DFT results

Formula; Space group; Functional; Remark; Bulk over shear modulus; Longitudinal sound speed [km/s]; Transverse sound speed [km/s]; Mean sound speed [km/s]; Debye temperature [K]; Minimum lattice thermal conductivity [W/(m K)]
Dy4MgRh; F-43m; r2SCAN; metallic, and in good metals electrons carry most of the heat; 2.28; 3.33; 1.75; 1.96; 195; 0.43
LiSn; P2/m, no. 10; r2SCAN; metallic, and in good metals electrons carry most of the heat; 1.75; 3.63; 2.07; 2.30; 250; 0.58
Ag2Zn3Al3; R32, no. 155; r2SCAN; metallic, and in good metals electrons carry most of the heat; 1.80; 5.05; 2.85; 3.17; 376; 0.95
Ca2LaAg2Ge2; R-3m; r2SCAN; metallic, and in good metals electrons carry most of the heat; 1.38; 4.13; 2.51; 2.77; 284; 0.60
Y4Pd3Ga16; P4/mmm, no. 123; r2SCAN; metallic, and in good metals electrons carry most of the heat; 1.96; 4.63; 2.55; 2.85; 322; 0.78
CaBi2FeO6; R3, no. 146; r2SCAN+U; -; 2.73; 4.80; 2.38; 2.67; 331; 0.92
LaMgAu2Zn; I-4m2, no. 119; r2SCAN; metallic, and in good metals electrons carry most of the heat; 3.85; 3.41; 1.50; 1.69; 180; 0.46
CaFe4Sb12; Im-3; r2SCAN; metallic, and in good metals electrons carry most of the heat; 1.35; 4.46; 2.72; 3.01; 315; 0.68
ScMn2GeC; Cmcm, no. 63; r2SCAN; metallic, and in good metals electrons carry most of the heat; 1.78; 5.70; 3.23; 3.59; 446; 1.2
Sr2CaSe3; Immm; r2SCAN+rVV10; -; 1.50; 4.61; 2.74; 3.03; 294; 0.60
MgIrF6; R-3, no. 148; r2SCAN; -; 1.12; 3.58; 2.28; 2.51; 322; 0.84
Ti8TaBi2; C2/m; r2SCAN; metallic, and in good metals electrons carry most of the heat; 2.05; 4.80; 2.61; 2.92; 328; 0.80
NiRhIrPt; P4mm, no. 99; r2SCAN; metallic, and in good metals electrons carry most of the heat; 1.92; 5.21; 2.89; 3.22; 403; 1.1
Cu2B2SeS3; C2, no. 5; r2SCAN; -; 1.80; 6.64; 3.75; 4.17; 507; 1.3
Cu2HgI4; P-42m, no. 111; r2SCAN+rVV10; -; 2.78; 2.52; 1.25; 1.40; 131; 0.27
NbSiO4; I41/amd, no. 141; r2SCAN; -; 2.51; 8.34; 4.25; 4.77; 645; 1.9
C17H13AgClN3O4S; P-1; r2SCAN+rVV10; -; 2.52; 4.17; 2.13; 2.38; 329; 1.0
V2Mn3Al; Cmmm, no. 65; r2SCAN; metallic, and in good metals electrons carry most of the heat; 1.20; 6.02; 3.78; 4.17; 518; 1.3
antiperovskite Nd3PbN; -; r2SCAN+rVV10; metallic, and in good metals electrons carry most of the heat; 1.61; 4.22; 2.46; 2.73; 278; 0.60
MnCoCuZn; F-43m; r2SCAN; metallic, and in good metals electrons carry most of the heat; 2.11; 5.30; 2.85; 3.19; 411; 1.1
Rb3TaS4; Pnma, no. 62; r2SCAN+rVV10; -; 2.28; 2.93; 1.54; 1.72; 162; 0.34
Ba8Ni2Au; C2/m, no. 12; r2SCAN; metallic, and in good metals electrons carry most of the heat; 2.28; 2.23; 1.17; 1.31; 107; 0.19
Cr2TaS6; C2/m, no. 12; r2SCAN+rVV10; metallic, and in good metals electrons carry most of the heat; 1.86; 3.80; 2.12; 2.36; 263; 0.63
HfFeSi; P-62m, no. 189; r2SCAN; metallic, and in good metals electrons carry most of the heat; 1.55; 5.44; 3.21; 3.55; 431; 1.1